Crystal; Space group; Functional; Distance to the next valence band of its spin [eV]
Ra2SrPuO6; P21/c; r2SCAN meta-GGA; 0.00